Simulation summary

| Compound | Symmetry | Theory | Bulk modulus [GPa] | lab value |
|---|---|---|---|---|
| SrMg3Pt | #11 | r²SCAN | 38 | - |
| TiTa2B4 | #71 | r²SCAN | 286 | - |
| Ca4NAsTe | #63 | PET-OMat-S (machine-learned potential) | 49 | - |
| Ba2AsCl | #166 | r2SCAN+rVV10 | 30 | - |
| Zn4V2O9 | #165 | r²SCAN | 173 | - |
| Ba3Sb2S7 | #15 | r2SCAN+rVV10 | 29 | - |
| PbF2 | Fm-3m | r²SCAN | 77 | bulk modulus = 60.17 GPa (fluorite, 298 K, adiabatic, from single-crystal elastic constants, resonance) |
| ScFe2Ga4 | #139 | GGA-PBEsol | 126 | - |
| HfTa2N | #129 | r²SCAN | 225 | - |
| BaAs2P | P-1 | r2SCAN+rVV10 | 44 | - |
| C18H20N2NiO4 | P-1 | r2SCAN+rVV10 | 13 | - |
| CsMgCl3·6H2O | C2/c | r²SCAN | 18 | - |
| Pd2InTe | #187 | HSE | 107 | - |
| InSbF4 | #14 | r2SCAN+rVV10 | 18 | - |
| MgCd3STe3 | #160 | PET-OMat-S (machine-learned potential) | 37 | - |
| ScAu2In | Fm-3m | r²SCAN | 117 | - |